[r2SCAN+rVV10] ZnSn3Sb2 (space group I-4m2): total magnetic moment = 0.00 μB per formula unit